Within r2SCAN, In₃Cu₈Zr [P3m1] is found to have a states at the Fermi level per eV per atom of its element (Zr 4d) of 1.09, a states at the Fermi level per eV per atom of its element (Cu 3d) of 0.086, a states at the Fermi level per eV per atom of its element (In 5s) of 0.079 and a states at the Fermi level per eV per atom of its element (In 5p) of 0.31.
CuCo₃Sc₂ [R-3m] was studied in r2SCAN, where its mean Bader charge (Sc) equals 1.48 e, its mean Bader charge (Co) equals -0.73 e and its mean Bader charge (Cu) equals -0.77 e.
Within r²SCAN+U+rVV10, MnTaOF₅·4H₂O(12-1) surface [P2₁] (remark: perhaps lowered by a distortion) is found to have a surface energy of 0.27 J/m².
Ti3Cu4 [I4/mmm] (+2% biaxial strain in the (001) plane) was studied in EAM (force field) (remark: without LO-TO splitting), where its top optical phonon equals 271 cm⁻¹.
Within PET-OMAD-S (machine-learned potential), AlGaBAs₃ [Cm] is found to have a bulk modulus of 82 GPa.
Within MACE-MPA-0 (machine-learned potential), ordered Cd₀.₇₅Zn₀.₂₅S₀.₁₂₅Se₀.₈₇₅ [P3m1] is found to have a volume of 28.0 Å³ per atom.
Within r2SCAN, the Mössbauer signal from 193Ir nuclei in Ga₄PtIr [I4₁/amd] is found to have an isomer shift against Ir metal (Ir) of 0.88 mm/s.
Within r²SCAN+rVV10, Pmc21 AlGaN2(100) on P4/mmm TiAl(101) (remark: an idealized interface; this method failed its lab check) is found to have an inverse interface capacitance with relaxed ions of -0.5 m²/F and an added equivalent oxide thickness with relaxed ions of -0.2 Å.
NiSrS₂ [P4/nmm] was studied in HSE06, where its sizes of the largest moments within atomic spheres (Ni) equals 1.40 μB.
Within r²SCAN+U+rVV10, Mn₃F₈·12H₂O [P-1] is found to have a gap slope with pressure of -159 meV/GPa, a theoretical gap slope with log volume of 4.36 eV, a theoretical least direct gap slope with log volume of 4.32 eV, a log moment slope with log volume of 0.02 and a hydrostatic bulk modulus of 27.3 GPa.
Copper incorporated on the germanium sublattice (CuGe) in Ga₃CoSc₃Ge₂ [P31m] (sublattice concentration 1/6) was studied in revTPSS (remark: doubtful: it includes the strain energy of another functional's geometry), where its substitution energy equals 0.79 eV.
Within r2SCAN, CsSbO₃ [R-3] is found to have an energy above hull of 0.0 meV/atom, a cohesive energy of 4.06 eV/atom, a density of 5.02 g/cm³ and a formation energy with spin-orbit coupling of -1.698 eV/atom.
EuSeO₃Cl [Pnma] was studied in HSE06, where its theoretical least direct gap equals 2.72 eV.
Within r2SCAN, Bi₄AuAgK₄Cs₆ [C2/m] is found to have an energy of formation of -0.53 eV per atom.
Within HSE06, CsFr₂I₃Cl₆ [C2/m] is found to have an energy of formation of -1.19 eV per atom.
PdHgTeO₆ [P-31c] was studied in r2SCAN, where its energy above hull equals 0.0 meV/atom, its cohesive energy equals 3.39 eV/atom, its density equals 7.63 g/cm³ and its formation energy with spin-orbit coupling equals -0.729 eV/atom.
Within HSE06+D3, MoF6 [P-31m] (at 1 GPa) is found to have a theoretical band gap of 5.99 eV.
Within r²SCAN+U, Fe₄CoLa₂Sr₃O₁₅ [R-3m] is found to have a field gradient Vzz (La) of -2.39 ×10²¹ V/m², a field gradient's asymmetry (La) of 0.00, a quadrupole coupling size (La) of 11.9 MHz, a highest NQR line (La) of 2.55 MHz, a field gradient Vzz (Co) of 11.2 ×10²¹ V/m² and a field gradient's asymmetry (Co) of 0.00.
Within r2SCAN, ZnS [P3m1] (remark: signs depend on the cell's orientation) is found to have a piezoelectric strain coefficient (d15) of 2.8 pC/N, a piezoelectric strain coefficient (d22) of 0.0 pC/N, a piezoelectric strain coefficient (d31) of 0.9 pC/N and a piezoelectric strain coefficient (d33) of -1.6 pC/N.
Within r2SCAN, Rh₆Ti₅Sc [Cmmm] is found to have a net moment of 0.00 μB per atom.
Mg₄ScCa₃ [P4/mmm] was studied in r2SCAN, where its resistivity times mean free path along worst axis equals 15.1 ×10⁻¹⁶ Ω m² and its spin polarisation of current equals -5 %.
Within r2SCAN, WP [P-6m2] is found to have a states at the Fermi level of 0.36 per eV per atom.
GaTaTi₂C₂ [P6₃/mmc] was studied in r2SCAN, where its field gradient Vzz (Ti) equals 1.98 ×10²¹ V/m², its field gradient's asymmetry (Ti) equals 0.00, its quadrupole coupling size (Ti) equals 11.8 MHz, its highest NQR line (Ti) equals 2.53 MHz, its field gradient Vzz (Ta) equals -5.78 ×10²¹ V/m² and its field gradient's asymmetry (Ta) equals 0.00.
Within r2SCAN, Ti2TaNb2B6 [Cmmm] is found to have an interband ε2 (0.5 eV) of 52, an interband ε2 (0.75 eV) of 47, an interband ε2 (1 eV) of 37, an interband ε2 (1.25 eV) of 30, an interband ε2 (1.5 eV) of 26 and an interband ε2 (2 eV) of 19.
Within HSE06+SOC, electrons in MgTiRhAl [F-43m] is found to have a highest power factor over relaxation time (300 K) of 14 ×10¹⁰ W/(m K² s), a highest power factor over relaxation time (600 K) of 39 ×10¹⁰ W/(m K² s) and a highest power factor over relaxation time (900 K) of 64 ×10¹⁰ W/(m K² s).
Within r2SCAN, Mg(IO3)2 [P21] is found to have an elastic constant (C44) of 30.1 GPa, an elastic constant (C55) of 36.9 GPa, an elastic constant (C66) of 17.7 GPa, an elastic constant (C15) of 0.2 GPa, an elastic constant (C25) of -0.3 GPa and an elastic constant (C35) of -1.4 GPa.
Ru₂MoNb₃ [P4/mmm] ((001)-plane biaxial strain: -2%) was studied in r2SCAN, where its density of states within about 0.2 eV of the Fermi level equals 0.721 states/eV per atom and its mean in-plane stress, positive in tension equals -8.308 GPa.
Electron transport in sulvanite-type TaCu₃Se₄ [P-43m] was studied in r²SCAN+SOC, where its Seebeck coefficient at 300 K (doping 1e+18 per cm³) equals -628 μV/K, its Seebeck coefficient at 300 K (doping 1e+19 per cm³) equals -430 μV/K, its Seebeck coefficient at 300 K (doping 1e+20 per cm³) equals -235 μV/K and its Seebeck coefficient at 300 K (doping 1e+21 per cm³) equals -76 μV/K.
Within r2SCAN, GaZr₅ [P-62m] is found to have an interband ε2 (0.5 eV) of 72, an interband ε2 (0.75 eV) of 62, an interband ε2 (1 eV) of 55, an interband ε2 (1.25 eV) of 47, an interband ε2 (1.5 eV) of 35 and an interband ε2 (2 eV) of 29.
Sn₄Sr₃ [Immm] was studied in r2SCAN, where its absorption of a small sphere in water (400 to 700 nm) equals 11 μm²/μm³ and its absorption of a small sphere in water (700 to 1350 nm) equals 9.8 μm²/μm³.
ordered Cd₀.₇₅Zn₀.₂₅O [P-43m] ((110)-plane biaxial strain: -0.5%) was studied in WC, where its lowest optical phonon at the zone centre (negative if imaginary) equals 64.29 cm⁻¹.
Within r2SCAN, LaNiCuSn2 [P4/nmm] is found to have an electrons per atom (filled shells, Cu 3d) of 9.7, a band centre from the Fermi level (filled shells, Cu 3d) of -3.44 eV, an electrons per atom (filled shells, Sn 5s) of 1.4, a band centre from the Fermi level (filled shells, Sn 5s) of -7.67 eV, an electrons per atom (filled shells, Sn 5p) of 3.0 and a band centre from the Fermi level (filled shells, Sn 5p) of -2.92 eV.